DFT results

Hf2Zr2Pd (C2/m, #12) was studied in r2SCAN, where its ε′(633 nm) equals -5.8 and its imaginary permittivity ε″ at 633 nm equals 19. CaMnGe (P4/nmm, #129) was studied in r2SCAN, where its mean phonon frequency equals 162 cm⁻¹, its Debye temp. (from avg. phonon frequency) equals 311 K, its largest phonon DOS gap equals 0 cm⁻¹, its vibrational energy at 0 K equals 30.2 meV atom⁻¹ and its constant-volume specific heat capacity at 298 K equals 0.423 J g⁻¹ K⁻¹. Within vdW-DF-cx, the (1 1 0) surface plane of FePd2Au (P4/mmm, #123) (7.8 Å thick) is found to have a work function φ of 5.08 eV. Cu2CrSiS4 (I-42m, #121) was studied in r2SCAN, where its B/G equals 2.66, its compressional wave velocity equals 5.71 km/s, its shear sound velocity equals 2.86 km/s, its Debye sound velocity vD equals 3.21 km/s, its characteristic Debye temperature Θ equals 363 K and its κL,min equals 0.92 W m⁻¹ K⁻¹. Ba4SnSb4 (P4_2/nmc, #137) was studied in r²SCAN+rVV10, where its mean on-site interatomic force constant (IFC) for Ba equals 50 N/m, its mean on-site interatomic force constant (IFC) for Sn equals 136 N/m and its mean on-site interatomic force constant (IFC) for Sb equals 66 N/m. Within r2SCAN, HgIn2S4 thiospinel is found to have an ε_elec from r2SCAN of 7.71. Within r²SCAN, from the Fermi surface, AcAl4 (Imma) is found to have a ⟨ωp⟩ of 4.40 eV. Within r2SCAN, TiV2MoS6 (R3) is found to have a formation energy per atom of -1.10 eV/atom.